DFT results

## NaGe2N3 in Imm2, No. 44
r2SCAN results
volume of the conventional unit cell (Z = 2): 146.5 Å³
volume per atom: 12.21 Å³

## As2O2Se in I4/mmm, No. 139
BEEF-vdW results
volume of the conventional unit cell (Z = 2): 150.2 Å³
volume per atom: 15.02 Å³

## NbCrC2 in P-6m2, No. 187
PBEsol results
volume of the conventional unit cell (Z = 1): 38.85 Å³

## C2N2S in Pbca, No. 61
PET-OMat-S+D3(BJ) (machine-learned potential) results
volume of the conventional unit cell (40 atoms): 682.6 Å³

## Ni3Ag2SbO8 in R-3m, No. 166
PBEsol results
volume of the conventional unit cell (hexagonal axes): 474.9 Å³
number of formula units Z: 3

## MoInAuS4 in P2, No. 3
r²SCAN+rVV10 results
volume of the conventional unit cell: 1323 Å³
number of formula units Z: 8

## NbSeBr2 in C2, No. 5
HSE06+D3 results
volume of the conventional unit cell (16 atoms): 448.1 Å³

## SiSb4Se7 in P-3m1, No. 164
optB88-vdW results
volume of the conventional unit cell: 325.5 Å³
number of atoms in the cell: 12

## Fe2P-type Pt2Ge in P-62m
PBEsol results
volume of the conventional unit cell (Z = 3): 137.1 Å³

## TiPdGe in P-6m2
PBEsol results
volume of the conventional unit cell: 45.13 Å³
number of formula units Z: 1

## Ca15Sn17O48 in R3
B3LYP results
volume of the conventional unit cell (hexagonal axes, Z = 3): 3310 Å³
volume per atom: 13.79 Å³

## ZrCuCsS3 in Cmcm, No. 63
vdW-DF-cx results
volume of the conventional unit cell: 555.1 Å³
number of atoms in the cell: 24
volume per atom: 23.13 Å³